MS2 gives MnS (manganese sulfide) [R-3m] a magnetic moment of 0.00 μB per formula unit. r2SCAN+U gives NaBaTi5OsO14 [R3m] a magnetic moment of 0.00 μB per formula unit.